DFT results

Compound & Space group & Case & Method & Result \\
\hline
Fe2PtPd4Ni5 & #6 & +1.5% biaxial strain in the (001) plane & PBEsol & lattice constant a 5.343 Å; b-axis length 3.666 Å; c 8.205 Å; D_calc 11.18 g/cm^3; mean NN distance 2.527 Å; shortest bond length from Pd to its first coordination sphere 2.554 Å \\
RbZnBi & #187 & - & LDA & cell volume per atom 33.3 Å^3/atom \\